Computed values

monoclinic WO3 (space group P21/c, monoclinic), sulfur on the oxygen site, 4e site (0.22, 0.04, 0.51) by r²SCAN with HSE06 band edges (remark: further charges may be stable) → emission FWHM at 300 K for hole capture in charge state 0 0.65 eV
PdNa2P2O7 (space group C2/c, monoclinic), chlorine on the oxygen site, Wyckoff site 8f, x = 0.19, y = 0.48, z = 0.39 by r²SCAN with HSE06 band edges (remark: further charges may be stable) → emission FWHM at 300 K for hole capture in charge state 0 0.67 eV
Nb3KO8 (space group Cmcm, orthorhombic), hafnium on the niobium site, Wyckoff position 4c at (0, 0.76, 0.25) by r²SCAN with HSE06 band edges → free-to-bound emission linewidth at 300 K (electron capture in charge state 0) 0.68 eV
As2SeS2 (space group P21/c, monoclinic), germanium on the arsenic site, 4e site (0.29, 0.67, 0.98) by r²SCAN+rVV10 with HSE06 band edges → free-to-bound emission linewidth at 300 K (electron capture in charge state 0) 0.33 eV